Within HSE12s, Sr2RuAlO6 in Fm-3m (+0.5% biaxial strain in the (001) plane) (remark: not the ground state) is found to have a wavenumber of the lowest-lying optical phonon at the Brillouin zone centre (negative if imaginary) of 50.56 1/cm.
Within DFT-r2SCAN, Li3Sc3GeS8 in R-3m, #166 is found to have an electron band mass of 0.31 m_e.
monolayer MgBr2 stacked on monolayer PdS2 was studied in HSE06 with r2SCAN's spin-orbit shift, where its calculated band gap E_g of PdS2 equals 2.21 eV and its calculated band gap E_g of MgBr2 equals 5.90 eV.
NaSrInF6 in P312 (at 5 GPa) was studied in DFT-r2SCAN (remark: without LO-TO splitting), where its ω_max(Γ) equals 529 1/cm.
Within r2SCAN+U, Er5Mo2O12 in C2 is found to have an avg. Bader charge (Er) of 2.21 e, an avg. Bader charge (Mo) of 2.40 e and an avg. Bader charge (O) of -1.32 e.
AgCd2InS4 (001) in Cm, #8 (Ag-terminated, with S beneath, from the bulk band edges) was studied in DFT-HSE06, where its conduction band minimum below the vacuum level equals 3.5 eV.
Within DFT-r2SCAN, Sc5In3 in Cmmm, #65 (remark: doubtful: it includes the strain energy of another functional's geometry) is found to have an enthalpy of formation of -0.4 eV/atom.
A barium vacancy (V_Ba) in Ba3TiS5 in I4/mcm, #140 (site 8h at 0.16 0.66 0, in the growth that favours it most) was studied in r2SCAN+rVV10 with HSE06 band edges (remark: further charges may be stable), where its ΔE_f(q = +2) with the Fermi energy at the VBM equals 0.28 eV, its ΔE_f(q = +1) with the Fermi energy at the VBM equals 1.01 eV, its ΔE_f(q = 0) with the Fermi energy at the VBM equals 1.61 eV, its ΔE_f(q = -1) with the Fermi energy at the VBM equals 2.30 eV and its ΔE_f(q = -2) with the Fermi energy at the VBM equals 3.06 eV.
Within DFT-r2SCAN, MgInSn2 in P4/mmm, #123 is found to have an asymmetry parameter of the electric field gradient at Sn of 0.00.
Within DFT-r2SCAN, ZnSnAsP (011) in I2_12_12_1, #24 (terminated by a half-occupied layer of As, with Zn beneath, from the bulk band edges) is found to have a surface IP of 4.7 eV.
Ca2RhO4 in Cmmm, #65 was studied in DFT-r2SCAN, where its avg. Bader charge (Ca) equals 1.57 e, its avg. Bader charge (Rh) equals 1.50 e and its avg. Bader charge (O) equals -1.16 e.
Within HSE06+D3, a freestanding sheet of Mg2Al2S2Se3 in P-3m1, #164 (1 layer) is found to have an energy of cleavage of 0.2 J m-2.